β-In0.25Ga1.75O3/β-Al1.25In0.5Ga0.25O3 on β-In0.25Ga1.75O3(010) | a dielectric-dependent hybrid+SOC (remark: this method failed a lab check: barrier for holes) | valence band discontinuity ΔE$_v$ (positive if higher in β-In$_{0.25}$Ga$_{1.75}$O$_3$): 0.0983 eV
Ni$_{15}$Ti$_4$O$_{24}$ (P$\bar{3}$m1) | r2SCAN+U | phonon mean free path at 50% cumulative lattice thermal conductivity at 300 K (BTE, r2SCAN+U): 137.0 nm | four-phonon contribution to the total scattering rate of heat-carrying phonons at 300 K (BTE, r2SCAN+U): 3.1 % | r2SCAN+U lattice thermal conductivity divided by linear CTE at 300 K: 2.16 MW/m
Ba6As2O (P21/c) | r2SCAN+rVV10 | magnitude of the O quadrupole coupling constant: 0.729 MHz | maximum oxygen nuclear quadrupole resonance (NQR) frequency: 0.206 MHz
SrHf15O31 (P1) | r²SCAN | elastic tensor component C$_{44}$: 109 GPa | elastic tensor component C$_{55}$: 83.2 GPa | elastic tensor component C$_{66}$: 100 GPa | elastic tensor component C$_{14}$: 4.6 GPa | elastic tensor component C$_{15}$: 6.9 GPa | elastic tensor component C$_{16}$: 25.7 GPa
Sr$_6$NbO$_8$ (Fm$\bar{3}$m) | r²SCAN | net spin moment: 0.00 Bohr magnetons per atom
HoN (Fm$\bar{3}$m), T = 300 K | r²SCAN | lattice thermal conductivity: 22 W m⁻¹ K⁻¹ | phonon thermal conductivity of the isotopically pure crystal: 22 W m⁻¹ K⁻¹ | lattice thermal conductivity κ$_L$ for 100 nm grains: 15 W m⁻¹ K⁻¹ | lattice component of thermal diffusivity: 9.2 mm²/s | C$_V$: 2.44 MJ/(m³ K) | heat-capacity-weighted relative anharmonic linewidth (% of phonon frequency): 1.6
Cd2BeO3 (Cmc21), at 300 K | r²SCAN | lattice thermal conductivity: 5.7 W m⁻¹ K⁻¹ | phonon thermal conductivity of the isotopically pure crystal: 5.8 W m⁻¹ K⁻¹ | lattice thermal conductivity κ$_L$ for 100 nm grains: 3.4 W m⁻¹ K⁻¹ | lattice component of thermal diffusivity: 2.2 mm²/s | C$_V$: 2.59 MJ/(m³ K) | heat-capacity-weighted relative anharmonic linewidth (% of phonon frequency): 2.5
La$_3$Si$_4$ (Cmcm) | r²SCAN | avg. Im ε$_{inter}$ for λ from 800 to 2500 nm: 30